Simulation summary

We ran PET-OMAD-S (machine-learned potential) on GaAl2Sb3 (P3m1) and found that its lowest zone-center optical phonon frequency (negative if imaginary) is 43.06 cm⁻¹, its mean linear thermal expansivity at 300 K is 4.142 10⁻⁶/K, its α_⊥c(300 K) is 4.212 10⁻⁶/K, its linear thermal expansion coefficient parallel to the c axis at 300 K is 4.002 10⁻⁶/K, its overall Grueneisen parameter (T = 300 K) is 0.452 and its heat capacity at constant pressure (300 K) is 138.96 J/(mol K). We ran GGA-PBEsol on NbIrCuAl (F-43m) and found that its lowest zone-center optical phonon frequency (negative if imaginary) is 97.81 cm⁻¹, its mean linear thermal expansivity at 300 K is 11.20 10⁻⁶/K, its overall Grueneisen parameter (T = 300 K) is 2.705, its heat capacity at constant pressure (300 K) is 95.52 J/(mol K) and its absolute entropy at 298.15 K is 142.64 J/(mol K). When MgCu2SnTe4 (I-42m) is calculated with GGA-PBEsol, the lowest zone-center optical phonon frequency (negative if imaginary) is 43.79 cm⁻¹, the mean linear thermal expansivity at 300 K is 6.493 10⁻⁶/K, the overall Grueneisen parameter (T = 300 K) is 0.711, the heat capacity at constant pressure (300 K) is 192.56 J/(mol K) and the absolute entropy at 298.15 K is 335.60 J/(mol K). When scheelite-type yttrium vanadate (YVO4) is calculated with r2SCAN meta-GGA, the lowest zone-center optical phonon frequency (negative if imaginary) is 152.9 cm⁻¹, the mean linear thermal expansivity at 300 K is 6.295 10⁻⁶/K, the overall Grueneisen parameter (T = 300 K) is 1.125, the heat capacity at constant pressure (300 K) is 111.06 J/(mol K) and the absolute entropy at 298.15 K is 106.62 J/(mol K). Measurements on YVO4 (I41/amd) find a linear thermal expansion coefficient of 7.3 10⁻⁶/K. Measurements on YVO4 (zircon, I41/amd) find a heat capacity of 115 J/(mol K) (298 K).